{"compound": "NbTiPbBaO6", "space_group": "F-43m, No. 216", "system": "(3 3 1) surface", "method": "r²SCAN", "γ_surf [J m⁻²]": 1.1}
{"compound": "Pd7Cr3", "space_group": "C2/m, No. 12", "system": "(1 1 0) surface, 14.9 Å thick film", "method": "vdW-DF2", "remark": "not the ground state; doubtful: it includes the strain energy of another functional's geometry", "γ_surf [J m⁻²]": 1.2}